{"formula": "Ba2MgO3", "sg": "P-3m1", "xc": "hybrid DFT (HSE06)", "unit-cell volume [Å³]": 100.7, "number of atoms in the cell": 6, "volume per atom [Å³]": 16.78}
{"formula": "Nb2N2SO", "sg": "P-1", "xc": "DFT (r2SCAN)", "unit-cell volume (Z = 2) [Å³]": 147.4}
{"formula": "HgZn2S2Se", "sg": "Imm2", "xc": "PET-OMAD-S (machine-learned potential)", "unit-cell volume (12 atoms) [Å³]": 263.9, "volume per atom [Å³]": 21.99}
{"formula": "SrIrIn", "sg": "C2/m", "xc": "DFT (r2SCAN)", "unit-cell volume (Z = 4) [Å³]": 300.5}
{"formula": "IrPd2NiGe2", "sg": "P-4m2", "xc": "SevenNet-l3i5 (machine-learned potential)", "unit-cell volume [Å³]": 90.03, "number of formula units Z": 1}
{"formula": "Fe3Sn7", "sg": "Im-3m", "xc": "DFT (r2SCAN)", "unit-cell volume (Z = 4) [Å³]": 839.6}
{"formula": "Cd3VRhO6", "sg": "P-1", "xc": "PBE+U", "unit-cell volume [Å³]": 290.2, "number of atoms in the cell": 22, "volume per atom [Å³]": 13.19}
{"formula": "Pb3UO6", "sg": "Pnma", "xc": "DFT (r2SCAN)", "unit-cell volume (Z = 8) [Å³]": 1410}